Simulation summary

With r2SCAN, we obtain for FeGeAsO (space group Pmc21) a main component V_zz of the EFG tensor at As of 9.11 ×10²¹ V/m², an asymmetry parameter η of the As EFG tensor of 0.59, an absolute value of the nuclear quadrupole coupling constant of arsenic of 68.5 MHz, a highest nuclear quadrupole resonance frequency of arsenic of 36.2 MHz, a main component V_zz of the EFG tensor at O of -6.14 ×10²¹ V/m² and an asymmetry parameter η of the O EFG tensor of 0.25.

Calculations on La2Pd3InGe4 (space group P-4m2) with r2SCAN yield a main component V_zz of the EFG tensor at La of 5.66 ×10²¹ V/m², an asymmetry parameter η of the La EFG tensor of 0.45, an absolute value of the nuclear quadrupole coupling constant of lanthanum of 28.2 MHz, a highest nuclear quadrupole resonance frequency of lanthanum of 5.92 MHz, a main component V_zz of the EFG tensor at In of -5.98 ×10²¹ V/m² and an asymmetry parameter η of the In EFG tensor of 0.00.

Calculations on VWIrPt (space group Pmmm) with r2SCAN yield a main component V_zz of the EFG tensor at V of 3.06 ×10²¹ V/m², an asymmetry parameter η of the V EFG tensor of 0.42, an absolute value of the nuclear quadrupole coupling constant of vanadium of 3.85 MHz, a highest nuclear quadrupole resonance frequency of vanadium of 0.810 MHz and a main component V_zz of the EFG tensor at W of -3.24 ×10²¹ V/m².

Calculations on Sr3P2O2S6 (space group P-3m1) with r2SCAN yield a main component V_zz of the EFG tensor at P of -2.18 ×10²¹ V/m², an asymmetry parameter η of the P EFG tensor of 0.00, a main component V_zz of the EFG tensor at O of 8.74 ×10²¹ V/m², an asymmetry parameter η of the O EFG tensor of 0.00, an absolute value of the nuclear quadrupole coupling constant of oxygen of 5.41 MHz and a highest nuclear quadrupole resonance frequency of oxygen of 1.62 MHz.

Calculations on ZrTi2Pd4As4 (space group Pm) with r2SCAN yield a main component V_zz of the EFG tensor at Zr of -3.01 ×10²¹ V/m², an asymmetry parameter η of the Zr EFG tensor of 0.26, an absolute value of the nuclear quadrupole coupling constant of zirconium of 12.8 MHz and a highest nuclear quadrupole resonance frequency of zirconium of 3.79 MHz.

Calculations on Th2BeSiC (space group P21/m) with r2SCAN yield a main component V_zz of the EFG tensor at C of -0.81 ×10²¹ V/m² and an asymmetry parameter η of the C EFG tensor of 0.69.

Calculations on Sr2Mn3As2O2 (space group I4/mmm) with r2SCAN yield a main component V_zz of the EFG tensor at Sr of -0.27 ×10²¹ V/m², an asymmetry parameter η of the Sr EFG tensor of 0.81, an absolute value of the nuclear quadrupole coupling constant of strontium of 1.98 MHz, a highest nuclear quadrupole resonance frequency of strontium of 0.312 MHz, a main component V_zz of the EFG tensor at As of -0.39 ×10²¹ V/m² and an asymmetry parameter η of the As EFG tensor of 0.16.

Calculations on Rb3KPo2 (space group P-4m2) with r2SCAN+rVV10 yield a main component V_zz of the EFG tensor at K of 0.129 ×10²¹ V/m², an asymmetry parameter η of the K EFG tensor of 0.00, an absolute value of the nuclear quadrupole coupling constant of potassium of 0.188 MHz, a highest nuclear quadrupole resonance frequency of potassium of 0.094 MHz, a main component V_zz of the EFG tensor at Po of 5.36 ×10²¹ V/m² and an asymmetry parameter η of the Po EFG tensor of 0.99.

Calculations on Sc2As (space group Pnma) with r2SCAN yield a main component V_zz of the EFG tensor at As of 5.99 ×10²¹ V/m², an asymmetry parameter η of the As EFG tensor of 0.33, an absolute value of the nuclear quadrupole coupling constant of arsenic of 45.0 MHz and a highest nuclear quadrupole resonance frequency of arsenic of 22.9 MHz.

With r2SCAN, we obtain for ScRh4CuIn2 (space group P4/mmm) a main component V_zz of the EFG tensor at Sc of -0.16 ×10²¹ V/m², an asymmetry parameter η of the Sc EFG tensor of 0.00, an absolute value of the nuclear quadrupole coupling constant of scandium of 0.845 MHz, a highest nuclear quadrupole resonance frequency of scandium of 0.181 MHz, a main component V_zz of the EFG tensor at Rh of -2.19 ×10²¹ V/m² and an asymmetry parameter η of the Rh EFG tensor of 0.42.

Calculations on BaCuScTe2Se (space group Cmcm) with r2SCAN+rVV10 yield a main component V_zz of the EFG tensor at Ba of 2.16 ×10²¹ V/m², an asymmetry parameter η of the Ba EFG tensor of 0.19, an absolute value of the nuclear quadrupole coupling constant of barium of 12.3 MHz, a highest nuclear quadrupole resonance frequency of barium of 6.21 MHz, a main component V_zz of the EFG tensor at Cu of -0.65 ×10²¹ V/m² and an asymmetry parameter η of the Cu EFG tensor of 0.04.

With r2SCAN, we obtain for BaNbO2N (space group P4mm) a main component V_zz of the EFG tensor at Ba of 6.42 ×10²¹ V/m², an asymmetry parameter η of the Ba EFG tensor of 0.00, an absolute value of the nuclear quadrupole coupling constant of barium of 36.6 MHz, a highest nuclear quadrupole resonance frequency of barium of 18.3 MHz, a main component V_zz of the EFG tensor at Nb of 1.49 ×10²¹ V/m² and an asymmetry parameter η of the Nb EFG tensor of 0.00.

Calculations on HfNi6Ge4 (space group P-6m2) with r2SCAN yield a main component V_zz of the EFG tensor at Hf of -13.4 ×10²¹ V/m², an asymmetry parameter η of the Hf EFG tensor of 0.00, an absolute value of the nuclear quadrupole coupling constant of hafnium of 1094 MHz and a highest nuclear quadrupole resonance frequency of hafnium of 234 MHz.

Calculations on C10H14Cl2N4O7P2 (space group C2/c) with r2SCAN+rVV10 yield a main component V_zz of the EFG tensor at P of -4.69 ×10²¹ V/m², an asymmetry parameter η of the P EFG tensor of 0.98, a main component V_zz of the EFG tensor at Cl of 37.2 ×10²¹ V/m², an asymmetry parameter η of the Cl EFG tensor of 0.10, an absolute value of the nuclear quadrupole coupling constant of chlorine of 73.5 MHz and a highest nuclear quadrupole resonance frequency of chlorine of 36.8 MHz.

Calculations on Sr12Zn6Al (space group Im-3) with r2SCAN yield a main component V_zz of the EFG tensor at Sr of 2.93 ×10²¹ V/m², an asymmetry parameter η of the Sr EFG tensor of 0.31, an absolute value of the nuclear quadrupole coupling constant of strontium of 21.6 MHz, a highest nuclear quadrupole resonance frequency of strontium of 3.58 MHz, a main component V_zz of the EFG tensor at Zn of 3.63 ×10²¹ V/m² and an asymmetry parameter η of the Zn EFG tensor of 0.70.

Calculations on V3PdAg (space group I4mm) with r2SCAN yield a main component V_zz of the EFG tensor at Pd of -4.85 ×10²¹ V/m², an asymmetry parameter η of the Pd EFG tensor of 0.02, an absolute value of the nuclear quadrupole coupling constant of palladium of 77.3 MHz, a highest nuclear quadrupole resonance frequency of palladium of 23.2 MHz, a main component V_zz of the EFG tensor at Ag of -4.25 ×10²¹ V/m² and an asymmetry parameter η of the Ag EFG tensor of 0.05.

Calculations on Pa3Cu2Si4 (space group C2/m) with r2SCAN yield a main component V_zz of the EFG tensor at Cu of -1.62 ×10²¹ V/m², an asymmetry parameter η of the Cu EFG tensor of 0.36, an absolute value of the nuclear quadrupole coupling constant of copper of 8.63 MHz and a highest nuclear quadrupole resonance frequency of copper of 4.41 MHz.

With r2SCAN, we obtain for Li2ScSbSe4 (space group P2/m) a main component V_zz of the EFG tensor at Sc of -0.25 ×10²¹ V/m², an asymmetry parameter η of the Sc EFG tensor of 0.75, an absolute value of the nuclear quadrupole coupling constant of scandium of 1.30 MHz, a highest nuclear quadrupole resonance frequency of scandium of 0.263 MHz, a main component V_zz of the EFG tensor at Sb of 1.88 ×10²¹ V/m² and an asymmetry parameter η of the Sb EFG tensor of 0.02.

Calculations on Cs4BaCa3F12 (space group Im-3m) with r2SCAN yield a main component V_zz of the EFG tensor at Cs of 4.62 ×10²¹ V/m², an asymmetry parameter η of the Cs EFG tensor of 0.00, an absolute value of the nuclear quadrupole coupling constant of cesium of 0.383 MHz, a highest nuclear quadrupole resonance frequency of cesium of 0.082 MHz, a main component V_zz of the EFG tensor at Ba of 0.00 ×10²¹ V/m² and a main component V_zz of the EFG tensor at Ca of -3.41 ×10²¹ V/m².

Calculations on AcCoC2 (space group Amm2) with r2SCAN yield a main component V_zz of the EFG tensor at Ac of -39.8 ×10²¹ V/m², an asymmetry parameter η of the Ac EFG tensor of 0.04, a main component V_zz of the EFG tensor at Co of 11.4 ×10²¹ V/m², an asymmetry parameter η of the Co EFG tensor of 0.33, an absolute value of the nuclear quadrupole coupling constant of cobalt of 116 MHz and a highest nuclear quadrupole resonance frequency of cobalt of 24.5 MHz.

Calculations on BaGa2Sn (space group Pnma) with r2SCAN yield a main component V_zz of the EFG tensor at Ba of -0.62 ×10²¹ V/m², an asymmetry parameter η of the Ba EFG tensor of 0.58, an absolute value of the nuclear quadrupole coupling constant of barium of 3.55 MHz, a highest nuclear quadrupole resonance frequency of barium of 1.87 MHz, a main component V_zz of the EFG tensor at Sn of 10.5 ×10²¹ V/m² and an asymmetry parameter η of the Sn EFG tensor of 0.66.

With r2SCAN, we obtain for Nb5Ru6Sb (space group Immm) a main component V_zz of the EFG tensor at Sb of -4.75 ×10²¹ V/m², an asymmetry parameter η of the Sb EFG tensor of 0.04, an absolute value of the nuclear quadrupole coupling constant of antimony of 62.4 MHz and a highest nuclear quadrupole resonance frequency of antimony of 18.7 MHz.

With r2SCAN, we obtain for hemisodium phosphate (Na(H3PO4)(H2PO4)) (space group P21/c) a main component V_zz of the EFG tensor at Na of -0.52 ×10²¹ V/m², an asymmetry parameter η of the Na EFG tensor of 0.79, an absolute value of the nuclear quadrupole coupling constant of sodium of 1.30 MHz and a highest nuclear quadrupole resonance frequency of sodium of 0.715 MHz.

Calculations on Zr5Al3 (space group P63/mcm) with r2SCAN yield a main component V_zz of the EFG tensor at Al of 1.17 ×10²¹ V/m², an asymmetry parameter η of the Al EFG tensor of 0.58, an absolute value of the nuclear quadrupole coupling constant of aluminum of 4.14 MHz and a highest nuclear quadrupole resonance frequency of aluminum of 1.17 MHz.

With r2SCAN+U+rVV10, we obtain for CdMnH2Cl8 (space group C2/m) a main component V_zz of the EFG tensor at H of 1.53 ×10²¹ V/m², an asymmetry parameter η of the H EFG tensor of 0.08, an absolute value of the nuclear quadrupole coupling constant of hydrogen of 0.106 MHz and a highest nuclear quadrupole resonance frequency of hydrogen of 0.081 MHz.

With r2SCAN+U, we obtain for MgFeF4 (space group C2/c) a main component V_zz of the EFG tensor at Mg of -0.93 ×10²¹ V/m², an asymmetry parameter η of the Mg EFG tensor of 0.21, an absolute value of the nuclear quadrupole coupling constant of magnesium of 4.48 MHz, a highest nuclear quadrupole resonance frequency of magnesium of 1.33 MHz, a main component V_zz of the EFG tensor at Fe of 17.5 ×10²¹ V/m² and an asymmetry parameter η of the Fe EFG tensor of 0.23.

With r2SCAN, we obtain for CaAu2In3 (space group Pmc21) a main component V_zz of the EFG tensor at Ca of 1.19 ×10²¹ V/m², an asymmetry parameter η of the Ca EFG tensor of 0.12, an absolute value of the nuclear quadrupole coupling constant of calcium of 1.17 MHz and a highest nuclear quadrupole resonance frequency of calcium of 0.251 MHz.

Calculations on C32H30Fe2N4O2 (space group P-1) with r2SCAN+rVV10 yield a main component V_zz of the EFG tensor at Fe of 11.5 ×10²¹ V/m², an asymmetry parameter η of the Fe EFG tensor of 0.04, a main component V_zz of the EFG tensor at O of -16.6 ×10²¹ V/m², an asymmetry parameter η of the O EFG tensor of 0.14, an absolute value of the nuclear quadrupole coupling constant of oxygen of 10.3 MHz and a highest nuclear quadrupole resonance frequency of oxygen of 3.07 MHz.

With r2SCAN, we obtain for Zr4InGe7 (space group I-4m2) a main component V_zz of the EFG tensor at In of -7.08 ×10²¹ V/m², an asymmetry parameter η of the In EFG tensor of 0.00, an absolute value of the nuclear quadrupole coupling constant of indium of 132 MHz and a highest nuclear quadrupole resonance frequency of indium of 22.0 MHz.

With r2SCAN, we obtain for Ba2CuTeO6 (space group C2/m) a main component V_zz of the EFG tensor at Cu of -16.9 ×10²¹ V/m², an asymmetry parameter η of the Cu EFG tensor of 0.02, an absolute value of the nuclear quadrupole coupling constant of copper of 90.0 MHz and a highest nuclear quadrupole resonance frequency of copper of 45.0 MHz.

With r2SCAN+rVV10, we obtain for Sr2CaPd3Sb4 (space group P-4m2) a main component V_zz of the EFG tensor at Sr of 3.15 ×10²¹ V/m², an asymmetry parameter η of the Sr EFG tensor of 0.21, an absolute value of the nuclear quadrupole coupling constant of strontium of 23.3 MHz, a highest nuclear quadrupole resonance frequency of strontium of 3.86 MHz, a main component V_zz of the EFG tensor at Ca of -0.24 ×10²¹ V/m² and an asymmetry parameter η of the Ca EFG tensor of 0.00.

With r2SCAN, we obtain for K3ZnB5O10 (space group P21/c) a main component V_zz of the EFG tensor at Zn of 2.65 ×10²¹ V/m², an asymmetry parameter η of the Zn EFG tensor of 0.77, an absolute value of the nuclear quadrupole coupling constant of zinc of 7.80 MHz and a highest nuclear quadrupole resonance frequency of zinc of 2.14 MHz.